{"formula": "TlHg6Se4Br5", "sg": "#87", "xc": "r2SCAN+rVV10", "dNN(Hg–Se) [Å]": 2.52, "dNN(Hg–Br) [Å]": 2.87, "dNN(Tl–Br) [Å]": 3.38}
{"formula": "Sr2Ca2Ni3C5", "sg": "C2/m", "xc": "r2SCAN", "stiffness matrix element C11 [GPa]": 128, "stiffness matrix element C12 [GPa]": 36.6, "stiffness matrix element C13 [GPa]": 92.3, "stiffness matrix element C22 [GPa]": 158, "stiffness matrix element C23 [GPa]": 39.3, "stiffness matrix element C33 [GPa]": 108}
{"formula": "SrSI", "sg": "C2/m", "xc": "r2SCAN+rVV10 shifted to the HSE06 gap", "static refractive index n(0)": 2.00, "high-frequency dielectric constant ε∞": 3.98, "RI at 589 nm": 2.07, "birefringence in the long-wavelength limit": 0.240, "Δn(589 nm)": 0.299, "Abbe number": 19}
{"formula": "Pd5SnP", "sg": "#123", "xc": "r2SCAN", "plasma energy ħω_p [eV]": 4.61, "vF,rms [×10⁵ m/s]": 5.36, "ρ0 × λ [×10⁻¹⁶ Ω m²]": 14.2, "minimum plasma frequency [eV]": 4.46, "ħω_p (max) [eV]": 4.89, "ρ × λ (best axis) [×10⁻¹⁶ Ω m²]": 14.1}